Computed values

La<sub>3</sub>Ir<sub>2</sub>PtSn<sub>3</sub> (P-62m)
functional: r2SCAN
remark: metallic, and in good metals electrons carry most of the heat
bulk-to-shear modulus ratio: 2.29
v<sub>l</sub>: 4.01 km s⁻¹
shear sound velocity: 2.11 km s⁻¹
average elastic wave velocity v<sub>m</sub>: 2.35 km s⁻¹
Debye temperature T<sub>D</sub>: 245 K
minimum lattice thermal conductivity κ<sub>min</sub>: 0.56 W m⁻¹ K⁻¹

NH<sub>4</sub>FeBr<sub>3</sub> (P1)
functional: r2SCAN+U+rVV10
bulk-to-shear modulus ratio: 2.71
v<sub>l</sub>: 2.78 km s⁻¹
shear sound velocity: 1.38 km s⁻¹
average elastic wave velocity v<sub>m</sub>: 1.55 km s⁻¹
Debye temperature T<sub>D</sub>: 182 K
minimum lattice thermal conductivity κ<sub>min</sub>: 0.48 W m⁻¹ K⁻¹

Ba<sub>2</sub>FeSbO<sub>6</sub> (Fm-3m)
functional: r2SCAN+U
bulk-to-shear modulus ratio: 1.69
v<sub>l</sub>: 6.42 km s⁻¹
shear sound velocity: 3.69 km s⁻¹
average elastic wave velocity v<sub>m</sub>: 4.10 km s⁻¹
Debye temperature T<sub>D</sub>: 515 K
minimum lattice thermal conductivity κ<sub>min</sub>: 1.4 W m⁻¹ K⁻¹

chromium phosphide (P-6m2)
functional: r2SCAN
remark: metallic, and in good metals electrons carry most of the heat
bulk-to-shear modulus ratio: 1.49
v<sub>l</sub>: 8.36 km s⁻¹
shear sound velocity: 4.98 km s⁻¹
average elastic wave velocity v<sub>m</sub>: 5.51 km s⁻¹
Debye temperature T<sub>D</sub>: 715 K
minimum lattice thermal conductivity κ<sub>min</sub>: 1.9 W m⁻¹ K⁻¹

Hf<sub>4</sub>RuIr<sub>3</sub> (I4/mmm)
functional: r2SCAN
remark: metallic, and in good metals electrons carry most of the heat
bulk-to-shear modulus ratio: 2.99
v<sub>l</sub>: 4.13 km s⁻¹
shear sound velocity: 1.99 km s⁻¹
average elastic wave velocity v<sub>m</sub>: 2.24 km s⁻¹
Debye temperature T<sub>D</sub>: 257 K
minimum lattice thermal conductivity κ<sub>min</sub>: 0.67 W m⁻¹ K⁻¹

hexagonal dysprosium hydroxide
functional: r2SCAN
bulk-to-shear modulus ratio: 2.38
v<sub>l</sub>: 4.76 km s⁻¹
shear sound velocity: 2.47 km s⁻¹
average elastic wave velocity v<sub>m</sub>: 2.77 km s⁻¹
Debye temperature T<sub>D</sub>: 403 K
minimum lattice thermal conductivity κ<sub>min</sub>: 1.3 W m⁻¹ K⁻¹

ScSi<sub>4</sub>B<sub>18</sub>C (C2/m)
functional: r2SCAN
bulk-to-shear modulus ratio: 1.20
v<sub>l</sub>: 12.2 km s⁻¹
shear sound velocity: 7.65 km s⁻¹
average elastic wave velocity v<sub>m</sub>: 8.42 km s⁻¹
Debye temperature T<sub>D</sub>: 1180 K
minimum lattice thermal conductivity κ<sub>min</sub>: 3.4 W m⁻¹ K⁻¹

ZnGaAlSe<sub>4</sub> (I-4)
functional: r2SCAN
bulk-to-shear modulus ratio: 1.68
v<sub>l</sub>: 4.19 km s⁻¹
shear sound velocity: 2.41 km s⁻¹
average elastic wave velocity v<sub>m</sub>: 2.68 km s⁻¹
Debye temperature T<sub>D</sub>: 277 K
minimum lattice thermal conductivity κ<sub>min</sub>: 0.60 W m⁻¹ K⁻¹

Mg<sub>4</sub>Mo<sub>3</sub>O<sub>12</sub> (Pnma)
functional: r2SCAN+U
bulk-to-shear modulus ratio: 1.89
v<sub>l</sub>: 6.41 km s⁻¹
shear sound velocity: 3.57 km s⁻¹
average elastic wave velocity v<sub>m</sub>: 3.98 km s⁻¹
Debye temperature T<sub>D</sub>: 514 K
minimum lattice thermal conductivity κ<sub>min</sub>: 1.4 W m⁻¹ K⁻¹

C<sub>7</sub>H<sub>6</sub>CuN<sub>5</sub> (P2<sub>1</sub>)
functional: r2SCAN+rVV10
bulk-to-shear modulus ratio: 3.81
v<sub>l</sub>: 3.97 km s⁻¹
shear sound velocity: 1.75 km s⁻¹
average elastic wave velocity v<sub>m</sub>: 1.97 km s⁻¹
Debye temperature T<sub>D</sub>: 272 K
minimum lattice thermal conductivity κ<sub>min</sub>: 0.89 W m⁻¹ K⁻¹

CaLa<sub>2</sub>Cr<sub>2</sub>Ti<sub>2</sub>O<sub>12</sub> (C2)
functional: r2SCAN+U
bulk-to-shear modulus ratio: 1.93
v<sub>l</sub>: 7.77 km s⁻¹
shear sound velocity: 4.30 km s⁻¹
average elastic wave velocity v<sub>m</sub>: 4.79 km s⁻¹
Debye temperature T<sub>D</sub>: 629 K
minimum lattice thermal conductivity κ<sub>min</sub>: 1.8 W m⁻¹ K⁻¹

V<sub>4</sub>CrGa<sub>4</sub> (I4/mmm)
functional: r2SCAN
remark: metallic, and in good metals electrons carry most of the heat
bulk-to-shear modulus ratio: 1.97
v<sub>l</sub>: 5.64 km s⁻¹
shear sound velocity: 3.11 km s⁻¹
average elastic wave velocity v<sub>m</sub>: 3.46 km s⁻¹
Debye temperature T<sub>D</sub>: 428 K
minimum lattice thermal conductivity κ<sub>min</sub>: 1.1 W m⁻¹ K⁻¹

YSc<sub>2</sub>Zn (Immm)
functional: r2SCAN
remark: metallic, and in good metals electrons carry most of the heat
bulk-to-shear modulus ratio: 1.46
v<sub>l</sub>: 5.17 km s⁻¹
shear sound velocity: 3.09 km s⁻¹
average elastic wave velocity v<sub>m</sub>: 3.42 km s⁻¹
Debye temperature T<sub>D</sub>: 354 K
minimum lattice thermal conductivity κ<sub>min</sub>: 0.76 W m⁻¹ K⁻¹

CsBaPS4 (Pnma)
functional: r2SCAN+rVV10
bulk-to-shear modulus ratio: 2.06
v<sub>l</sub>: 3.45 km s⁻¹
shear sound velocity: 1.87 km s⁻¹
average elastic wave velocity v<sub>m</sub>: 2.09 km s⁻¹
Debye temperature T<sub>D</sub>: 204 K
minimum lattice thermal conductivity κ<sub>min</sub>: 0.43 W m⁻¹ K⁻¹

silver aluminium sulfide (R-3m)
functional: r2SCAN
bulk-to-shear modulus ratio: 3.47
v<sub>l</sub>: 5.07 km s⁻¹
shear sound velocity: 2.31 km s⁻¹
average elastic wave velocity v<sub>m</sub>: 2.60 km s⁻¹
Debye temperature T<sub>D</sub>: 287 K
minimum lattice thermal conductivity κ<sub>min</sub>: 0.74 W m⁻¹ K⁻¹

Rb<sub>2</sub>BaMo<sub>2</sub>O<sub>8</sub> (R-3m)
functional: r2SCAN
bulk-to-shear modulus ratio: 2.44
v<sub>l</sub>: 3.64 km s⁻¹
shear sound velocity: 1.87 km s⁻¹
average elastic wave velocity v<sub>m</sub>: 2.10 km s⁻¹
Debye temperature T<sub>D</sub>: 238 K
minimum lattice thermal conductivity κ<sub>min</sub>: 0.59 W m⁻¹ K⁻¹